According to r2SCAN meta-GGA, Mg2Ir5SnSi2 (P4/mbm, no. 127) has a L* value of 80, a CIE a* of -2, a CIE b* of 8 and a chroma (C*ab) of 8.
At the r2SCAN meta-GGA level, Ti3Pd2Al2 (R-3m) shows a L* value of 77, a CIE a* of -1, a CIE b* of 4 and a chroma (C*ab) of 4.